Simulation summary

Sc5ZrIr4 (space group P4/mmm) / r2SCAN / unit cell volume (10 atoms) 179.9 Å³